1. PbIn₄Te₃ in I4/mcm: PBE volume of the unit cell (32 atoms) 1023 Å³